Calculated properties

At the r²SCAN, at 300 K with vibrations level, Fe3Ni2 (space group P4/mmm) shows an equilibrium volume at 300 K (r2SCAN + phonons) of 11.48 A^3/atom.